Simulation summary

hexagonal YMgNi intermetallic (P-62m, no. 189) / r²SCAN / unscreened Drude plasma frequency ħω_p 3.33 eV / smallest principal value of unscreened ħω_p 2.78 eV / ħω of the lowest plasmon 12.96 eV / plasmonic figure of merit −ε′/ε″ at 633 nm 0.34 / solar absorptivity of the opaque material 35 % / luminous transmittance of a 10 nm thick film 25 %
tetragonal Ba2PdPt4Ga3 intermetallic (P-4m2, no. 115) / r²SCAN / ΔE_f -0.78 eV atom⁻¹
KFe3(CO3)4 (C2) / r2SCAN+U / critical temperature for antiferromagnetic order 34 K / mean-field transition temperature T_MF 58 K / paramagnetic Curie temperature θ_p -41 K / magnon band width 6.6 meV / max. magnon speed 1.6 km s⁻¹ / lowest spin-wave speed c_min 0.27 km s⁻¹
tetragonal CoRhIr2 intermetallic (P4mm, no. 99) / r²SCAN / atomic volume 13.3 A^3/atom
Al2BiSb (I-42d), Al vacancy, in the growth that favours it most / r2SCAN+rVV10 with HSE06 band edges (remark: further charges may be stable) / defect formation energy ΔH_D,q (q = -1, E_F = E_V) 2.85 eV / defect formation energy ΔH_D,q (q = -2, E_F = E_V) 3.26 eV / defect formation energy ΔH_D,q (q = -3, E_F = E_V) 3.98 eV
monoclinic yttrium americium nitride (YAm5N6) (C2/m, no. 12) / r²SCAN / magnitude of the spin contribution to the americium magnetic moment in the presence of SOC 5.35 Bohr magnetons / magnitude of the spin contribution to the nitrogen magnetic moment in the presence of SOC 0.28 Bohr magnetons / net spin magnetic moment including spin–orbit interaction 29.18 μB per formula unit
NaAg4F5 (I4/m) / r²SCAN / second-order elastic constant C16 -0.4 GPa
orthorhombic Cs3NaSn4 intermetallic (Cmcm, no. 63) / r²SCAN / nearest-neighbour Sn–Sn distance 2.91 Å / nearest-neighbour Na–Sn distance 3.20 Å / nearest-neighbour Cs–Sn distance 3.85 Å